formula & symmetry & method & remark & result \\
\hline
Rb4Ce3SbSe8 & R-3m & r²SCAN+rVV10 & - & unit cell volume (hexagonal axes, Z = 3) 1551 Å³; volume per atom 32.32 Å³ \\
calcium magnesium phosphide CaMg5P4 & P-3m1 & DFT-LDA & - & unit cell volume (10 atoms) 195.4 Å³; volume per atom 19.54 Å³ \\
MoGeAs & C2/m & r2SCAN meta-GGA & - & unit cell volume 202.7 Å³; number of atoms in the cell 12 \\
Ba6TiO8 & Fm-3m & r2SCAN meta-GGA & - & unit cell volume 1209 Å³; number of formula units Z 4; volume per atom 20.14 Å³ \\
strontium hafnium titanium oxide Sr2HfTiO6 & I4/m & r2SCAN meta-GGA & - & unit cell volume (20 atoms) 255.5 Å³ \\
RbO3 & P21 & r2SCAN meta-GGA & - & unit cell volume (Z = 2) 135.0 Å³ \\
Ta2NbRu6Pt3 intermetallic & C2/m & SevenNet-0 (machine-learned potential) & - & unit cell volume 364.1 Å³; number of formula units Z 2; volume per atom 15.17 Å³ \\
In3AlP2Sb2 & Fmm2 & r2SCAN meta-GGA & - & unit cell volume 917.8 Å³; number of formula units Z 4 \\
D019 LaAl3 & - & r²SCAN0 & - & unit cell volume 178.1 Å³; number of formula units Z 2; volume per atom 22.26 Å³ \\
barium lead titanium oxide BaPbTi2O6 & Amm2 & AM05 & - & unit cell volume (20 atoms) 252.6 Å³; volume per atom 12.63 Å³ \\
CoTi & R-3m & optB86b-vdW & - & unit cell volume (hexagonal axes, Z = 3) 79.18 Å³; volume per atom 13.20 Å³ \\
V2O(BO3) & Pnma & r2SCAN meta-GGA & - & unit cell volume 270.5 Å³; number of atoms in the cell 28 \\
Ni8Sn intermetallic & I4/mmm & HSE03 & doubtful: it relaxed to a cell whose proportions differ from the given one's by over 8% & unit cell volume 216.9 Å³; number of formula units Z 2; volume per atom 12.05 Å³ \\
TaOsIr intermetallic & Cmmm & r2SCAN meta-GGA & - & unit cell volume (Z = 4) 182.8 Å³ \\
strontium lead fluoride SrPbF6 & R-3 & r2SCAN meta-GGA & - & unit cell volume (hexagonal axes, Z = 3) 324.0 Å³; volume per atom 13.50 Å³ \\
In2GaAlAs2P2 & Pmm2 & PBE+D3 & - & unit cell volume 195.6 Å³; number of formula units Z 1; volume per atom 24.45 Å³ \\